Computed values

r²SCAN gives BaMg9Al3 (C2/m) an average volume per atom of 23.1 Å³/atom. r²SCAN predicts that SrMg3Ga (P21/m) has an elastic constant C46 of -1.2 GPa. r²SCAN predicts that the HgZn4STe4(11-20) surface (R3m) (8.5 Å film) has a surface electron affinity χ of 3.69 eV. r²SCAN predicts that YPtGa2 (Cmcm) has a shortest Ga–Ga bond length of 2.60 Å, a first-neighbor distance r(Pt–Ga) of 2.63 Å and a first-neighbor distance r(Y–Pt) of 2.93 Å. r²SCAN predicts that EuPa2O6 (P-3m1) has an E_f of -3.87 eV/atom. Boltzmann equation in r2SCAN+rVV10 predicts that Sn3TeSe2 (Pnma) (temperature: 300) has a directionally averaged lattice thermal conductivity κ_L at 300 K from the r2SCAN phonon BTE of 1.10 W/(m·K), a smallest eigenvalue of the κ_L tensor at 300 K (r2SCAN-BTE) of 0.60 W/(m·K), a r2SCAN Boltzmann-transport lattice thermal conductivity anisotropy (highest/lowest direction) at 300 K of 3.19, a mean fractional phonon linewidth at T = 300 K from r²SCAN Boltzmann transport calculations of 2.02 % and a fractional contribution of intermode tunnelling to κ_ph at T = 300 K from the phonon Boltzmann equation in r2SCAN of 12.28 %. PBEsol gives La3Sb2Se3 (P4/nmm) an E_f of -1.66 eV/atom. r2SCAN+D4 gives EuPd2Si2 (I4/mmm) (remark: the same as without the splitting, since it is a metal in r²SCAN+D4) a highest zone-centre mode frequency (LO/TO splitting included) of 364 1/cm. r²SCAN predicts that MoPd4Cu (Pmmm) has an elastic constant C44 of 74.9 GPa and an elastic constant C66 of 113 GPa. HSE06 gives BeSb2O6 (P42/mnm) an E_f of -1.58 eV/atom. r2SCAN shifted to the HSE06 gap with spin–orbit coupling predicts that Cs3KPo2 (P-4m2) has a computed blueshift of the absorption onset from the bandgap of 0.41 eV, an E_onset (direct absorption, α = 10/μm) of 2.73 eV, an α_direct at λ = 589 nm of 2.6 per μm and a maximum theoretical PV efficiency for a 0.5-micrometer-thick absorber (direct absorption only) of 17.6 %. HSE06 with spin–orbit coupling gives hole transport in Cs5Nb2S4Cl9 (Immm) a maximum PF/τ at 300 K of 8.4 ×10¹⁰ W/(m K² s), a maximum PF/τ at 600 K of 10 ×10¹⁰ W/(m K² s) and a maximum PF/τ at 900 K of 10 ×10¹⁰ W/(m K² s).